First-principles data

Compound	Space group	Theory	Remark	Result
Fm-3m NdTe(100) on I41md TaP(001), fit 4	-	r2SCAN+rVV10	-	minimum interfacial distance 3.13 Å; work function of NdTe minus that of TaP -1.68 eV
C15H9F5N2O3	P-1, no. 2	r2SCAN+rVV10	-	hole eff. mass (a direction) 1.1 m₀; m_h* along [01−1] 8.9 m₀
Sm3Rh	Pnma, no. 62	r²SCAN	4f moments left out	fractional change in magnetic moment per fractional change in volume 4.07; bulk modulus under hydrostatic loading 49.7 GPa
Ag9BS6	P1, no. 1	r2SCAN+SOC	The undoped crystal's own electrons and holes change the coefficient by 10 μV/K or more up to 10¹⁸ per cm³ at 600 K and up to 10¹⁹ at 900 K, and the second set's often at heavier doping and lower temperature too. Those values, of which some even have their sign reversed, hang on the gap, and on giving electrons and holes the same relaxation time. r2SCAN usually makes a gap too narrow. HSE06 gives these bands a gap of 1.17 eV	intrinsic electron or hole concentration at 600 K 1.1e+17 per cm³; intrinsic electron or hole concentration at 900 K 1.7e+18 per cm³